crystal & symmetry & functional & result \\
\hline
Mn5Co6Ge & Immm & r2SCAN meta-GGA & unit-cell volume (Z = 2) 275.4 Å³; volume per atom 11.48 Å³ \\
rhombohedral TiBi$_2$AlO$_6$ & R3 & r2SCAN meta-GGA & unit-cell volume (hexagonal axes) 355.7 Å³; number of atoms in the cell 30; volume per atom 11.86 Å³ \\
triclinic PbScF$_7$ & P$\bar{1}$ & r2SCAN meta-GGA & unit-cell volume (Z = 2) 248.8 Å³ \\
CsKBi2O4 & C2 & SevenNet-0 (machine-learned potential) & unit-cell volume 382.0 Å³; number of formula units Z 2 \\
tetragonal ZrCuAl$_2$ & P4/mmm & SCAN & unit-cell volume (4 atoms) 64.35 Å³ \\
CrMn4Co10Si5 & R-3m & r2SCAN meta-GGA & unit-cell volume (hexagonal axes, Z = 3) 653.4 Å³ \\
orthorhombic In$_5$SnBi$_2$ & Pbam & r²SCAN+rVV10 & unit-cell volume (16 atoms) 442.9 Å³ \\
rhombohedral InSb & R$\bar{3}$m & r²SCAN+rVV10 & unit-cell volume (hexagonal axes) 420.4 Å³; number of atoms in the cell 12 \\